Calculated properties

r2SCAN predicts that Ba₄AgBi₃O₁₂ (space group Im3̄m, No. 229) has a hull distance of 0.0 meV per atom, a cohesive energy (E_coh) of 4.45 eV atom⁻¹, a N(EF) of 0.08 per eV per atom, a bare Sommerfeld coefficient of 3.6 mJ/(mol K²), a mass density of 7.74 g/cm³ and an energy of formation including the spin-orbit interaction of -1.785 eV atom⁻¹. r2SCAN predicts that Mn₆Fe₂Co (space group P2₁/m, No. 11) has a hull distance of 132 meV per atom, a cohesive energy (E_coh) of 3.66 eV atom⁻¹, a N(EF) of 0.50 per eV per atom, a bare Sommerfeld coefficient of 10.62 mJ/(mol K²) and a mass density of 7.09 g/cm³. r2SCAN+rVV10 predicts that Au₃SnSb (space group P2₁/m, No. 11) has a hull distance of 83 meV per atom, a cohesive energy (E_coh) of 3.53 eV atom⁻¹, a N(EF) of 0.28 per eV per atom, a bare Sommerfeld coefficient of 3.35 mJ/(mol K²), a mass density of 11.56 g/cm³ and an energy of formation including the spin-orbit interaction of 0.016 eV atom⁻¹. r2SCAN predicts that Ac₃Cu₂AmO₈ (space group P4mm, No. 99) has a hull distance of 44 meV per atom, a cohesive energy (E_coh) of 5.84 eV atom⁻¹, a N(EF) of 0.30 per eV per atom, a bare Sommerfeld coefficient of 9.9 mJ/(mol K²), a mass density of 9.35 g/cm³ and an energy of formation including the spin-orbit interaction of -2.764 eV atom⁻¹. r2SCAN gives SrPt₃Ge₂ (space group P6/mmm, No. 191) a hull distance of 72 meV per atom, a cohesive energy (E_coh) of 5.14 eV atom⁻¹, a N(EF) of 0.69 per eV per atom, a bare Sommerfeld coefficient of 9.72 mJ/(mol K²), a mass density of 12.11 g/cm³ and an energy of formation including the spin-orbit interaction of -0.682 eV atom⁻¹. r2SCAN predicts that MnCrNbTe₄ (space group Cm, No. 8) has a hull distance of 92 meV per atom, a cohesive energy (E_coh) of 3.63 eV atom⁻¹, a N(EF) of 0.24 per eV per atom, a bare Sommerfeld coefficient of 4.06 mJ/(mol K²), a mass density of 6.62 g/cm³ and an energy of formation including the spin-orbit interaction of -0.443 eV atom⁻¹. r2SCAN gives BaSc2Sn2O (space group P4/mmm) a hull distance of 91 meV per atom, a cohesive energy (E_coh) of 4.79 eV atom⁻¹, a N(EF) of 0.31 per eV per atom, a bare Sommerfeld coefficient of 4.38 mJ/(mol K²), a mass density of 5.63 g/cm³ and an energy of formation including the spin-orbit interaction of -1.552 eV atom⁻¹. r2SCAN predicts that ScPtZn3 (space group Pm-3m) has a hull distance of 17 meV per atom, a cohesive energy (E_coh) of 3.45 eV atom⁻¹, a N(EF) of 0.49 per eV per atom, a bare Sommerfeld coefficient of 5.85 mJ/(mol K²), a mass density of 9.04 g/cm³ and an energy of formation including the spin-orbit interaction of -0.616 eV atom⁻¹. r2SCAN gives ZrNi₆Ge₆ (space group P6/mmm, No. 191) a hull distance of 70 meV per atom, a cohesive energy (E_coh) of 4.71 eV atom⁻¹, a N(EF) of 0.70 per eV per atom, a bare Sommerfeld coefficient of 21.3 mJ/(mol K²) and a mass density of 8.46 g/cm³. r2SCAN gives BaYPt₂P₂ (space group P3̄m1, No. 164) a hull distance of 16 meV per atom, a cohesive energy (E_coh) of 5.42 eV atom⁻¹, a N(EF) of 0.19 per eV per atom, a bare Sommerfeld coefficient of 2.70 mJ/(mol K²), a mass density of 8.72 g/cm³ and an energy of formation including the spin-orbit interaction of -1.357 eV atom⁻¹. r2SCAN gives Na3AgGe (space group Cmcm) a hull distance of 0.0 meV per atom, a cohesive energy (E_coh) of 2.12 eV atom⁻¹, a N(EF) of 0.12 per eV per atom, a bare Sommerfeld coefficient of 1.40 mJ/(mol K²) and a mass density of 3.56 g/cm³. r2SCAN+rVV10 gives Ba₂LaGeSe₅ (space group Cmc2₁, No. 36) a hull distance of 39 meV per atom, a cohesive energy (E_coh) of 4.74 eV atom⁻¹, a N(EF) of 0.04 per eV per atom, a bare Sommerfeld coefficient of 0.99 mJ/(mol K²) and a mass density of 5.30 g/cm³.